First-principles data

compound; space group; system; method; remark; result
mullite-type Al4Bi2O9; -; O_i, under the most favorable growth conditions for the defect; r2SCAN with HSE06 band edges; further charges may be stable; "formation energy at the VBM for charge state 0 2.21 eV; formation energy at the VBM for charge state -1 3.54 eV; formation energy at the VBM for charge state -2 5.39 eV"
Ca5ZnO6; C2/m; Li on Zn's site, in the growth that favours it most; r2SCAN with HSE06 band edges; further charges may be stable; "formation energy at the VBM for charge state +1 1.53 eV; formation energy at the VBM for charge state 0 1.11 eV; formation energy at the VBM for charge state -1 1.95 eV"
Zr2WO12P2; Pbcn; Co_Zr, under the most favorable growth conditions for the defect; r2SCAN with HSE06 band edges; further charges may be stable; "formation energy at the VBM for charge state +2 2.76 eV; formation energy at the VBM for charge state +1 2.21 eV; formation energy at the VBM for charge state 0 2.88 eV; formation energy at the VBM for charge state -1 4.58 eV; formation energy at the VBM for charge state -2 7.93 eV; formation energy at the VBM for charge state -3 13.34 eV"
HfZrO4; P21; interstitial Zr, in the growth that favours it most; r2SCAN with HSE06 band edges; further charges may be stable; "formation energy at the VBM for charge state +3 -5.88 eV; formation energy at the VBM for charge state +2 -2.33 eV; formation energy at the VBM for charge state +1 1.40 eV; formation energy at the VBM for charge state 0 5.40 eV"
Ga3AlN4 (gallium aluminum nitride); Cm; V_Al, under the most favorable growth conditions for the defect; r2SCAN with HSE06 band edges; -; "formation energy at the VBM for charge state +3 5.26 eV; formation energy at the VBM for charge state +2 6.10 eV; formation energy at the VBM for charge state 0 7.17 eV; formation energy at the VBM for charge state -1 8.85 eV; formation energy at the VBM for charge state -2 10.82 eV; formation energy at the VBM for charge state -3 13.52 eV"
SnHgCu2SeS3; Cm; Mg_Cu, under the most favorable growth conditions for the defect; r2SCAN with HSE06 band edges; further charges may be stable; "formation energy at the VBM for charge state +1 -0.09 eV; formation energy at the VBM for charge state 0 0.53 eV"
Ge2TeSe; Pm; F_Se, under the most favorable growth conditions for the defect; r2SCAN+rVV10 with HSE06 band edges; -; "formation energy at the VBM for charge state +1 1.52 eV; formation energy at the VBM for charge state 0 1.28 eV; formation energy at the VBM for charge state -1 1.28 eV"
ZnSiAsP; Cc; Dy on Zn's site, in the growth that favours it most; r2SCAN with HSE06 band edges; -; "formation energy at the VBM for charge state +1 1.70 eV; formation energy at the VBM for charge state 0 3.47 eV; formation energy at the VBM for charge state -1 5.27 eV"
CaMgGe (calcium magnesium germanide); Pnma; V_Ge, under the most favorable growth conditions for the defect; r2SCAN with HSE06 band edges; further charges may be stable; "formation energy at the VBM for charge state +2 1.34 eV; formation energy at the VBM for charge state +1 1.27 eV"
Cu2MoSe4 (copper molybdenum selenide); P-42m; Ta_Mo, under the most favorable growth conditions for the defect; r2SCAN+rVV10 with HSE06 band edges; -; "formation energy at the VBM for charge state 0 0.95 eV; formation energy at the VBM for charge state -1 1.08 eV"
SrLaMgTaO6; Pc; Zr on La's site, in the growth that favours it most; r2SCAN with HSE06 band edges; -; "formation energy at the VBM for charge state +1 -2.48 eV; formation energy at the VBM for charge state 0 2.26 eV; formation energy at the VBM for charge state -1 7.46 eV"
Na4AgF5 (sodium silver fluoride); Immm; Ag_i, under the most favorable growth conditions for the defect; r2SCAN with HSE06 band edges; -; "formation energy at the VBM for charge state +1 1.97 eV; formation energy at the VBM for charge state -1 7.17 eV"
luzonite-type Ga3InN4; -; V_Ga, reservoirs: phases into which the host would decompose; r2SCAN with HSE06 band edges; further charges may be stable; formation energy at the VBM for charge state -3 11.60 eV
Al2Ge2O7; C2/c; Ge_i, under the most favorable growth conditions for the defect; r2SCAN with HSE06 band edges; further charges may be stable; "formation energy at the VBM for charge state +3 -4.19 eV; formation energy at the VBM for charge state +2 -2.83 eV; formation energy at the VBM for charge state +1 1.51 eV; formation energy at the VBM for charge state 0 4.43 eV"
BaSrTiS4 (barium strontium titanium sulfide); P21/m; V_Ti, under the most favorable growth conditions for the defect; r2SCAN+rVV10 with HSE06 band edges; further charges may be stable; "formation energy at the VBM for charge state +2 -1.44 eV; formation energy at the VBM for charge state +1 0.16 eV; formation energy at the VBM for charge state 0 1.68 eV; formation energy at the VBM for charge state -1 3.85 eV; formation energy at the VBM for charge state -2 5.05 eV"
8H-ZnS; P63mc; Al_Zn, Wyckoff position 2b at (1/3, 2/3, 0.38), growth conditions that minimize the defect formation energy; r2SCAN with HSE06 band edges; -; "formation energy at the VBM for charge state +1 -2.02 eV; formation energy at the VBM for charge state 0 1.33 eV; formation energy at the VBM for charge state -1 5.17 eV"
NbBaSbO6; P-31c; V_O, under the most favorable growth conditions for the defect; r2SCAN with HSE06 band edges; further charges may be stable; "formation energy at the VBM for charge state +2 -3.85 eV; formation energy at the VBM for charge state +1 -1.13 eV; formation energy at the VBM for charge state 0 0.97 eV"
wurtzite BeTe; P63mc; interstitial Cu, in the growth that favours it most; r2SCAN with HSE06 band edges; -; "formation energy at the VBM for charge state +1 0.78 eV; formation energy at the VBM for charge state 0 2.78 eV; formation energy at the VBM for charge state -1 5.19 eV"
KBePO4; Pna21; K vacancy, in the growth that favours it most; r2SCAN with HSE06 band edges; further charges may be stable; "formation energy at the VBM for charge state 0 1.22 eV; formation energy at the VBM for charge state -1 2.92 eV"
Sr4Bi2O9 (strontium bismuth oxide); P21/c; Bi_Sr, 4e site (0.16, 0.0, 0.67), in equilibrium with the decomposition products of the host; r2SCAN with HSE06 band edges; further charges may be stable; "formation energy at the VBM for charge state +3 -5.14 eV; formation energy at the VBM for charge state +1 -2.04 eV"